{"compound": "Fe₅Al₂B", "space_group": "I4/mcm", "method": "r²SCAN", "total magnetic moment [μB/formula unit]": 11.58}
{"compound": "CsAg₂P₄", "space_group": "I4/mmm", "method": "r²SCAN", "total magnetic moment [μB/formula unit]": 0.00}
{"compound": "NiIr₃Ga₃", "space_group": "Cmmm", "method": "r²SCAN", "total magnetic moment [μB/formula unit]": 0.80}
{"compound": "Ti₂Ge₂O₇", "space_group": "C2/m", "method": "TM", "remark": "another spin order may be lower", "total magnetic moment [μB/formula unit]": 1.84}
{"compound": "NaW2N3", "space_group": "R-3m", "method": "r²SCAN", "total magnetic moment [μB/formula unit]": 0.00}
{"compound": "Zr₃Be₄As", "space_group": "R3̄m", "method": "r²SCAN+rVV10", "total magnetic moment [μB/formula unit]": 0.00}
{"compound": "CrMnAl4", "space_group": "P4/mmm", "method": "r²SCAN", "total magnetic moment [μB/formula unit]": 0.42}
{"compound": "KGaO₂ (potassium metagallate)", "space_group": "Pna2₁", "method": "r²SCAN", "total magnetic moment [μB/formula unit]": 0.00}
{"compound": "Nb₃Co₂In₃", "space_group": "P6̄2m", "method": "PBEsol+SOC", "remark": "another spin order may be lower", "total magnetic moment [μB/formula unit]": 1.92}
{"compound": "Nb₂WVO₈", "space_group": "P2/m", "method": "PBEsol", "remark": "another spin order may be lower", "total magnetic moment [μB/formula unit]": 1.57}
{"compound": "Ba35PdO36", "space_group": "Amm2", "method": "r²SCAN", "total magnetic moment [μB/formula unit]": 0.00}
{"compound": "Sc₃Ru₂Fe", "space_group": "P4/mmm", "method": "PBEsol", "remark": "other calculations of this phase find no net moment", "total magnetic moment [μB/formula unit]": 1.46}
{"compound": "Rb₂Zn₅Sb₄", "space_group": "Cmcm", "method": "r²SCAN+rVV10", "total magnetic moment [μB/formula unit]": 0.00}
{"compound": "K3LiU2S6", "space_group": "C2/m", "method": "r²SCAN+rVV10", "total magnetic moment [μB/formula unit]": 4.00}
{"compound": "Na2WO4", "space_group": "I-42d", "method": "HSE06", "total magnetic moment [μB/formula unit]": 0.00}
{"compound": "ZrRuCoGe", "space_group": "P4̄3m", "method": "TM", "remark": "another spin order may be lower", "total magnetic moment [μB/formula unit]": 1.00}